Simulation summary

Co₃Mn₃Nb₂O₁₆ in P1, no. 1; r2SCAN+U; modulus of rigidity (G): 72.0 GPa; tensile modulus: 184 GPa; negative ratio of transverse to axial strain: 0.28; mass density: 5.10 g/cm³; K: 137 GPa; universal anisotropy index (5G_V/G_R + K_V/K_R − 6): 0.17
strontium magnesium molybdenum oxide in I4/m, no. 87, Pr on the Sr site (PrSr); r2SCAN with HSE06 band edges (remark: further charges may be stable; Its formation energy is below zero at every Fermi level, so either the crystal takes up this defect in bulk, or a competing phase that would limit it isn't listed; 4f levels left out); E(+1/0) - E_VBM: 2.94 eV; donor ionization energy (+1/0): 0.61 eV
cubic Sc2O3 in Ia-3, Si on Sc's site next to a vacancy of Sc; HSE06 (remark: the host may rearrange around Si_Sc–v_Sc(+2); the host may rearrange around Si_Sc–v_Sc(+1)); E(+2/+1) - E_VBM: 0.78 eV; E_CBM - E(+2/+1): 4.91 eV
ScAl₃(100)/Mg₂NF(001); r2SCAN+rVV10 (remark: this method failed a lab check: work of separation); ideal work of separation: 1.95 J/m²
NdSeF in P4/nmm, no. 129; r²SCAN; highest phonon frequency ω_max: 394 cm^-1; highest zone-centre LO frequency: 393 cm^-1; DOS-weighted average phonon frequency ω_av: 173 cm^-1; Θ_D from the first moment of the phonon DOS: 332 K; largest phonon DOS gap: 0 cm^-1; zero-point energy (ZPE): 32.2 meV/atom
CuGe₁₃Si₁₇P in Pm, no. 6; r²SCAN; mean Cu Bader volume: 17.4 Å^3; mean Ge Bader volume: 22.5 Å^3; mean Si Bader volume: 19.6 Å^3; mean P Bader volume: 25.0 Å^3
germanium monophosphide in R3m, no. 160; r2SCAN+rVV10; exfoliation energy (E_exf): 17.3 meV/Å²; E_exf per atom: 49 meV/atom; monolayer E_vac − E_VBM: 6.04 eV; electron affinity of the monolayer: 4.33 eV
K₆NpO₆ in R-3, no. 148; r2SCAN+U; computed smallest valence-to-conduction band separation at the same k-point: 2.96 eV; bandgap calculated with spin–orbit coupling (SOC): 2.71 eV
HfSi2 on Si(001); r2SCAN with HSE06 band edges (remark: this method failed its lab check); Schottky barrier to the conduction band: 0.31 eV; Schottky barrier to the valence band: 0.81 eV; vs measured: HfSi2 on Si: Schottky barrier for electrons = 0.55 eV (n-type)
zinc monoxide in P3m1, no. 156; r2SCAN + spin-orbit coupling (remark: The undoped crystal's own electrons and holes change the coefficient by 10 μV/K or more up to 10¹⁸ per cm³ at 900 K, and the second set's often at heavier doping and lower temperature too. Those values hang on the gap, and on giving electrons and holes the same relaxation time. r2SCAN usually makes a gap too narrow. HSE06 gives these bands a gap of 2.44 eV); intrinsic carrier concentration n_i at T = 900 K: 6e+16 cm⁻³
RbKEu₂As₂ in P4mm, no. 99; HSE06; computed smallest valence-to-conduction band separation at the same k-point: 1.36 eV
AuZn5 in P-62m; HSE06; frequency of the lowest Γ-point optical mode (negative values denote imaginary frequencies): 86.25 cm^-1